Q: What does hybrid DFT (HSE06) give for Li2LaAgP2 (lithium lanthanum silver phosphide) in #156?
A: The calculated E_g (direct) is 1.73 eV.

Task: estimate the DFT (r2SCAN) result for CoO2H in #31.
Answer: calculated E_g (direct) 1.58 eV